DFT results

Task: estimate the DFT-r2SCAN result for Hf$_5$TiN$_5$ (C2/m).
Answer: crystal density 12.45 g/cm3, energy relative to the most stable decomposition products 71 meV per atom, E$_{coh}$ per atom 7.22 eV per atom and DOS at the Fermi level 0.34 per eV per atom

Task: estimate the r2SCAN+rVV10 result for Ba$_6$N$_3$HCl$_2$ (P$\bar{3}$m1).
Answer: calculated lowest direct bandgap 1.24 eV

Task: estimate the r2SCAN+rVV10 result for C$_{16}$H$_{13}$NO$_3$S (P$\bar{1}$).
Answer: energy above hull (E$_{hull}$) 230 meV per atom, E$_{coh}$ per atom 5.15 eV per atom and crystal density 1.52 g/cm3

Q: What does DFT-r2SCAN give for WFe$_2$Ni$_6$ (C2/m)?
A: The plasma frequency is 3.04 eV, the rms band velocity at the Fermi level is 2.11 ×10⁵ m/s, the ρλ is 13.0 ×10⁻¹⁶ Ω m², the smallest principal plasma frequency is 2.81 eV, the maximum plasma energy ħω_p is 3.21 eV and the product of resistivity and electron mean free path along the most favourable axis is 11.6 ×10⁻¹⁶ Ω m².

Task: estimate the PET-OMAD-S+D3(BJ) (machine-learned potential) result for the (1 0 0) surface plane of BiAgBaS3 (P2_1/m) (8.2 Å thick film).
Answer: E$_{surf}$ 0.81 J/m^2

Q: What does DFT-r2SCAN give for Pd$_6$In$_3$Hf$_2$Ga (Cmmm)?
A: The mean atomic volume is 17.3 Å³/atom.

Q: What does r2SCAN+U and HSE06 give for CoMn$_2$SiO$_4$ (Cm) (remark: signs depend on the cell's orientation)?
A: The piezoelectric matrix element e$_{31}$ (stress-charge form) is 0.21 C/m2, the piezoelectric matrix element e$_{32}$ (stress-charge form) is -0.11 C/m2, the piezoelectric matrix element e$_{33}$ (stress-charge form) is 0.53 C/m2 and the piezoelectric matrix element e$_{35}$ (stress-charge form) is -0.11 C/m2.

Q: What does DFT-r2SCAN give for Ba4MgCd (P4/mmm)?
A: The mean atoms-in-molecules (AIM) charge on Ba is 0.73 e, the mean atoms-in-molecules (AIM) charge on Mg is -1.34 e and the mean atoms-in-molecules (AIM) charge on Cd is -1.57 e.

Q: What does DFT-PBEsol give for Hg$_2$Zn$_3$STe$_4$ (R3m) (using the Cd$_2$Zn$_3$STe$_4$ cell parameters) (remark: doubtful: differences from other cells or methods may come from unequal k-meshes, smearings or other settings)?
A: The frequency of the lowest Γ-point optical mode (negative values denote imaginary frequencies) is 17.84 cm-1.

Task: estimate the DFT-r2SCAN result for Cd$_4$SSe$_2$Te (P$\bar{4}$m2).
Answer: frequency of the lowest Γ-point optical mode (negative values denote imaginary frequencies) 32.46 cm-1

Q: What does PET-OMat-S (machine-learned potential) give for GaAl$_2$N$_3$ (I4/mmm) (-2.4% isotropic strain within the (001) plane)?
A: The isotropic average of the lattice thermal conductivity tensor at 300 K is 23.31 W/m-K, the κ$_{lat}$ ⊥ c at 300 K is 26.27 W/m-K, the c-axis lattice thermal conductivity at 300 K is 17.39 W/m-K and the orientation-averaged phonon thermal conductivity at 300 K for isotopically pure material is 23.50 W/m-K.

Q: What does r2SCAN+rVV10 give for Cs8At3Cl4 (C2/m)?
A: The mean atoms-in-molecules (AIM) charge on Cs is 0.79 e, the mean atoms-in-molecules (AIM) charge on At is -0.79 e and the mean atoms-in-molecules (AIM) charge on Cl is -0.88 e.

Q: What does DFT-r2SCAN give for Zr$_2$CoRu$_5$B$_2$ (P4/mbm)?
A: The number of electrons in occupied 2p states per B atom is 2.5 and the centroid of the occupied B 2p PDOS (E$_F$ = 0) is -4.12 eV.

Q: What does DFT-r2SCAN give for IrPt$_7$ (Fm$\bar{3}$m)?
A: The enthalpy of formation is 0.04 eV per atom.

Q: What does DFT-r2SCAN give for LaCu3Si2 (P6/mmm)?
A: The surface energy weighted by Wulff facet area fractions is 1.052 J/m^2, the Wulff shape flatness is 1, the elongation of the equilibrium crystal habit is 1.05, the sphericity of the equilibrium crystal shape is 0.95 and the formation energy of a 5 nm nanoparticle is -0.152 eV per atom.

Q: What does DFT-r2SCAN give for BaMg$_2$Ag$_3$ (P6/mmm)?
A: The mean atomic volume is 24.0 Å³/atom.